r²SCAN run on Cs2SiH4F2 in C2/m, No. 12 finished: minimum silicon–hydrogen bond distance d_min = 1.58 Å, minimum silicon–fluorine bond distance d_min = 1.78 Å, minimum cesium–hydrogen bond distance d_min = 3.01 Å
r²SCAN run on NaGe(CO3)(PO4) in P2_1/m, No. 11 finished: minimum carbon–oxygen bond distance d_min = 1.23 Å, minimum phosphorus–oxygen bond distance d_min = 1.52 Å, minimum germanium–oxygen bond distance d_min = 1.82 Å, minimum sodium–oxygen bond distance d_min = 2.39 Å